Simulation summary

crystal	space group	functional	result
SrNiCu2	R3m	PET-OMat-S (machine-learned potential)	unit cell volume (hexagonal axes, 12 atoms) 233.4 Å³; volume per atom 19.45 Å³
Rb2CuSb	Cmcm	HSE	unit cell volume 590.9 Å³; number of formula units Z 4
Sc2Ni3Ge4	Cmce	r²SCAN	unit cell volume (36 atoms) 528.1 Å³
IrSi	P21/c	SevenNet-l3i5 (machine-learned potential)	unit cell volume (8 atoms) 111.5 Å³
MgZn2-type YbMg2	-	r²SCAN	unit cell volume (12 atoms) 321.8 Å³; volume per atom 26.82 Å³
CdZn4Se5	I-4m2	DFT-LDA	unit cell volume 454.9 Å³; number of formula units Z 2; volume per atom 22.75 Å³
HfPtGe2	P4/nmm	mBEEF	unit cell volume 130.8 Å³; number of atoms in the cell 8
LuScTa2O8	P2	PET-OMAD-S (machine-learned potential)	unit cell volume (12 atoms) 143.8 Å³
CsSbAsF7	P1	r²SCAN	unit cell volume 196.0 Å³; number of atoms in the cell 10
NaGdAg8Cd2Sn4Se8S8	C2	r2SCAN+rVV10	unit cell volume 1628 Å³; number of formula units Z 2
cubic boron arsenide	F-43m	HSE	unit cell volume (Z = 4) 108.6 Å³
UCu4Au	F-43m	r²SCAN	unit cell volume 362.2 Å³; number of atoms in the cell 24
Ag2GaO4	I4_1/a	GGA-PBEsol	unit cell volume (28 atoms) 315.8 Å³
Ba2LaNbO6	Fm-3m	GGA-PBE	unit cell volume (40 atoms) 669.9 Å³; volume per atom 16.75 Å³
Sr2BiI2	R-3m	r2SCAN+D3	unit cell volume (hexagonal axes, 15 atoms) 634.8 Å³; volume per atom 42.32 Å³
Pb3HgSTe3	Amm2	r²SCAN	unit cell volume 532.6 Å³; number of formula units Z 2
TiTaN2	P-3m1	MACE-MPA-0 (machine-learned potential)	unit cell volume (4 atoms) 41.59 Å³; volume per atom 10.40 Å³
Ta3NbMo2	P4/mmm	PET-OMat-S (machine-learned potential)	unit cell volume 103.8 Å³; number of formula units Z 1; volume per atom 17.31 Å³
PdFe2Pt4Ni5	Pmm2	MACE-MPA-0 (machine-learned potential)	unit cell volume (12 atoms) 159.0 Å³; volume per atom 13.25 Å³
In3PAs2	P3m1	PET-OMat-S (machine-learned potential)	unit cell volume (Z = 2) 342.8 Å³
PdNi7Ge4Si4	Pm	r²SCAN	unit cell volume (Z = 1) 207.7 Å³
Na6CdSn2	C2/m	PET-MAD-S 1.6 (machine-learned potential)	unit cell volume 518.4 Å³; number of atoms in the cell 18
yttrium orthoaluminate	R-3c	PET-OMat-S (machine-learned potential)	unit cell volume (hexagonal axes, Z = 6) 310.7 Å³
Ta2HfSi2C5	P3m1	HSE	unit cell volume (10 atoms) 129.0 Å³